First-principles data

According to r²SCAN, a (100) slab of scottyite (BaCu₂Si₂O₇) (top layer O, then a half-occupied layer of Ba₂Si₄, 2 O and 2 O) has an outer atoms move out from slab middle (O) of -1.64 Å.
According to r²SCAN, the (0001) surface of Ba2Cu2IrO6 (space group R-3m) (ending in Ba over CuO3) has an outer atoms move out from slab middle (Ba) of -0.19 Å.
According to r²SCAN, an Y₂RuPt(102) slab (space group P4/mmm, tetragonal) (top layer Y₂RuPt, then Y₂RuPt) has an outer atoms move out from slab middle (Y) of 0.05 Å, an outer atoms move out from slab middle (Pt) of -0.16 Å and an outer atoms move out from slab middle (Ru) of -0.24 Å.
At the r²SCAN level, a LaRh₃B₂(10-10) slab (space group P6/mmm, hexagonal) (top layer a half-occupied layer of LaRh, then B) shows an outer atoms move out from slab middle (La) of -0.34 Å and an outer atoms move out from slab middle (Rh) of -0.21 Å.
At the r²SCAN level, the (131) surface of V2NiRh3 (space group Cmmm) (ending in V2NiRh3 over V2NiRh3) shows an outer atoms move out from slab middle (V) of -0.06 Å, an outer atoms move out from slab middle (Rh) of -0.05 Å and an outer atoms move out from slab middle (Ni) of -0.06 Å.
According to r2SCAN+rVV10, a tetradymite-type Bi₂Te₂Se(0001) slab (top layer Te, then Bi) has an outer atoms move out from slab middle (Te) of -0.02 Å.
At the r2SCAN+rVV10 level, a β-SnSe(010) slab (top layer Sn, then Se) shows an outer atoms move out from slab middle (Sn) of -0.02 Å.
According to r²SCAN, a HfRh₃B(110) slab (space group Pm-3m, cubic) (top layer a half-occupied layer of Rh, then HfRhB) has an outer atoms move out from slab middle (Rh) of -0.20 Å.
According to r2SCAN+rVV10, the (001) surface of Sb2S6O21 (space group P-1) (ending in O over O and S) has an outer atoms move out from slab middle (O) of 0.05 Å.
According to r²SCAN, an AgCd₂GaS₄(101) slab (space group I-42m, tetragonal) (top layer a half-occupied layer of Ag, then S) has an outer atoms move out from slab middle (Ag) of -0.99 Å.
At the r²SCAN level, a Ga₂GeSe(101) slab (space group I-42d, tetragonal) (top layer a half-occupied layer of Ga, then Se) shows an outer atoms move out from slab middle (Ga) of -0.60 Å.
According to r²SCAN, a Ca₃Ga₃Al₂(010) slab (space group Cmcm, orthorhombic) (top layer 2 Ca, then 2 Ga) has an outer atoms move out from slab middle (Ca) of 0.03 Å.
According to r2SCAN+U, a (10-14) slab of rhodochrosite (MnCO₃) (top layer O, then MnCO) has an outer atoms move out from slab middle (O) of -0.07 Å.
At the r²SCAN level, a perovskite GdScO₃(100) slab (top layer 2 O, then GdO) shows an outer atoms move out from slab middle (O) of -0.30 Å.
At the r²SCAN level, a SrCaCuSi₃(010) slab (space group Fmmm, orthorhombic) (top layer a half-occupied layer of SrCa, then CuSi₃) shows an outer atoms move out from slab middle (Sr) of -0.18 Å and an outer atoms move out from slab middle (Ca) of -0.50 Å.
At the r²SCAN level, the (101) surface of ScRhGe (space group Pnma) (ending in Ge over Sc) shows an outer atoms move out from slab middle (Ge) of 0.02 Å.
At the r²SCAN level, a La₃AlCrS₇(100) slab (space group P2₁, monoclinic) (top layer La, then LaS₂) shows an outer atoms move out from slab middle (La) of -0.48 Å.
According to r2SCAN+U, a ZnNi₄O₅(010) slab (space group Immm, orthorhombic) (top layer ZnNi₄O₅, then ZnNi₄O₅) has an outer atoms move out from slab middle (O) of -0.01 Å, an outer atoms move out from slab middle (Ni) of -0.04 Å and an outer atoms move out from slab middle (Zn) of -0.02 Å.
At the r²SCAN level, a CsNaMoO₄·2H₂O(001) slab (space group P2₁2₁2₁, orthorhombic) (top layer Na, then O) shows an outer atoms move out from slab middle (Na) of -0.47 Å.
According to r²SCAN, a BaAg₂CuV₂O₈(001) slab (space group P-1, triclinic) (top layer a half-occupied layer of Cu, then O, O, Ag, O, V, O and Ba) has an outer atoms move out from slab middle (Cu) of -0.61 Å.
At the r²SCAN level, the (10-11) surface of GdZnTl (space group P63/mmc) (ending in half a plane of Gd over Zn) shows an outer atoms move out from slab middle (Gd) of -0.23 Å.
At the r²SCAN level, a Mo₂IrB₂(221) slab (space group Pnnm, orthorhombic) (top layer B, then Mo₂B) shows an outer atoms move out from slab middle (B) of -0.08 Å.
According to r²SCAN, an Y₃As₂P(10-10) slab (space group P-3m1, trigonal) (top layer Y (out of YAs), then As (out of YAs) and YP) has an outer atoms move out from slab middle (Y) of -0.49 Å.
According to r²SCAN, a FeB-type ZrGe(210) slab (top layer Ge, then Zr) has an outer atoms move out from slab middle (Ge) of 0.11 Å.
At the r2SCAN+rVV10 level, a Sn₃Te₂S(001) slab (space group Immm, orthorhombic) (top layer Te, then Sn) shows an outer atoms move out from slab middle (Te) of 0.05 Å.
At the r2SCAN+U level, a NdNiB₅O₁₀(10-1) slab (space group P2₁/c, monoclinic) (top layer O, then B (out of BO), a half-occupied layer of O, O (out of BO) and O) shows an outer atoms move out from slab middle (O) of -0.06 Å.
According to r²SCAN, a LaPd₅Si₂(100) slab (space group Immm, orthorhombic) (top layer LaPd₅Si₂, then LaPd₅Si₂) has an outer atoms move out from slab middle (Pd) of -0.12 Å, an outer atoms move out from slab middle (La) of -0.07 Å and an outer atoms move out from slab middle (Si) of 0.06 Å.
According to r2SCAN+U, a double perovskite NiMnSc₂O₆(001) slab (top layer a half-occupied layer of Sc₂O₂, then O) has an outer atoms move out from slab middle (O) of 0.04 Å and an outer atoms move out from slab middle (Sc) of -0.37 Å.
At the r²SCAN level, the (14-50) surface of Y3Pd4 (space group R-3) (ending in YPd over YPd2) shows an outer atoms move out from slab middle (Y) of -0.13 Å.
According to r²SCAN, a BaGa₂Si₂O₈(11-1) slab (space group C2/c, monoclinic) (top layer O, then GaSi, 2 O and 4 O) has an outer atoms move out from slab middle (O) of -2.48 Å.
At the r2SCAN+rVV10 level, an antifluorite Rb₂S(110) slab (top layer Rb₂S, then Rb₂S) shows an outer atoms move out from slab middle (S) of -0.17 Å and an outer atoms move out from slab middle (Rb) of 0.03 Å.
At the r²SCAN level, an IrGe₂(010) slab (space group C2/m, monoclinic) (top layer a half-occupied layer of IrGe₂, then IrGe₂) shows an outer atoms move out from slab middle (Ir) of -0.58 Å.